DFT results

## Al3 B1 N4 [Cm, #8]
SCAN results
cell volume V: 147.9 Å³
number of atoms in the cell: 16

## CaPd2GeSi [I4mm]
HSE06 results
cell volume V (Z = 2): 180.7 Å³
volume per atom: 18.07 Å³

## Ba2 La1 O6 Sb1 [Fm$\bar{3}$m, #225]
HSE06 results
cell volume V: 646.5 Å³
number of formula units Z: 4

## Cr2 Ga6 V3 [Pmmn, #59]
PBE results
cell volume V: 316.6 Å³
number of atoms in the cell: 22
volume per atom: 14.39 Å³

## O2 Pb1 Se1 Ti1 [Pmm2, #25]
PBEsol results
cell volume V: 87.44 Å³
number of atoms in the cell: 5

## CsLiBrCl [P4/nmm]
r²SCAN+rVV10 results
cell volume V (8 atoms): 242.7 Å³

## Ag1 Al3 Ti1 [P3m1, #156]
EAM (force field) results
cell volume V (Z = 1): 99.60 Å³

## Ga1 In1 K2 Te4 [I$\bar{4}$2m, #121]
r²SCAN+rVV10 results
cell volume V: 524.2 Å³
number of formula units Z: 2

## Ac2 Mn1 O6 Re1 [Fm$\bar{3}$m, #225]
r²SCAN+U results
cell volume V: 539.6 Å³
number of formula units Z: 4

## SrCu2Sn2 [I4/mmm]
r²SCAN results
cell volume V: 224.6 Å³
number of atoms in the cell: 10

## ScGeTe3 [R-3]
r²SCAN+rVV10 results
cell volume V (hexagonal axes): 934.5 Å³
number of atoms in the cell: 30

## Al3O3N [Ima2]
r²SCAN results
cell volume V: 255.1 Å³
number of formula units Z: 4

## Ag1 Bi1 Sr1 [Pnma, #62]
r²SCAN+rVV10 results
cell volume V: 345.0 Å³
number of atoms in the cell: 12
volume per atom: 28.75 Å³

## zirconium silicate [I4$_1$/amd, #141]
BLYP results
cell volume V (24 atoms): 274.6 Å³

## niobium germanium carbide MAX phase
LDA results
cell volume V: 109.8 Å³
number of atoms in the cell: 8

## Ba1 O6 Pb1 Ra1 Te1 [P2$_1$/m, #11]
HSE06 results
cell volume V: 329.2 Å³
number of formula units Z: 2
volume per atom: 16.46 Å³

## Cu3 Ni2 Zn1 [P6/mmm, #191]
PET-OMat-S (machine-learned potential) results
cell volume V: 77.66 Å³
number of formula units Z: 1

## Al1 Co2 Si1 [P4/mmm, #123]
PET-OMat-S (machine-learned potential) results
cell volume V: 44.80 Å³
number of formula units Z: 1
volume per atom: 11.20 Å³

## Zn2Be3Si5N10 [I212121]
r²SCAN results
cell volume V: 728.0 Å³
number of atoms in the cell: 80

## C$_5$H$_4$BrCl$_2$CuN [C2/c, #15]
r²SCAN+rVV10 results
cell volume V (112 atoms): 1646 Å³
volume per atom: 14.70 Å³

## gold(I) chloride [P6$_3$mc, #186]
PBEsol results
cell volume V: 86.25 Å³
number of atoms in the cell: 4

## Ag1 Sc1 Te2 [R3m, #160]
r²SCAN results
cell volume V (hexagonal axes, Z = 3): 350.5 Å³

## Sc4PtNi2Al [R-3m]
PBEsol results
cell volume V (hexagonal axes): 403.4 Å³
number of formula units Z: 3

## Y2C3N6 [C2/m]
r²SCAN results
cell volume V (Z = 2): 280.4 Å³

## Al1 Ga1 O4 Zn1 [R3m, #160]
PBE results
cell volume V (hexagonal axes): 224.7 Å³
number of formula units Z: 3

## Ba2 In1 O6 W1 [Fm$\bar{3}$m, #225]
r²SCAN results
cell volume V (Z = 4): 566.8 Å³

## F8 Rb3 U1 [I4/mmm, #139]
r²SCAN+U results
cell volume V (Z = 2): 462.0 Å³
volume per atom: 19.25 Å³

## InB5N6 [P-6m2]
PBE+D3(BJ) results
cell volume V (Z = 1): 135.1 Å³

## Ba2 O6 Y1 Zr1 [C2/m, #12]
HSE06 results
cell volume V: 316.3 Å³
number of formula units Z: 2

## RuPt [Pmma]
PET-OMat-S (machine-learned potential) results
cell volume V: 58.78 Å³
number of atoms in the cell: 4
volume per atom: 14.70 Å³

## La3 O7 Pa1 [Cmcm, #63]
HSE06 results
cell volume V: 717.2 Å³
number of atoms in the cell: 44
volume per atom: 16.30 Å³

## Cd1 Pb1 Se2 [P4/mmm, #123]
PBE results
cell volume V (4 atoms): 107.2 Å³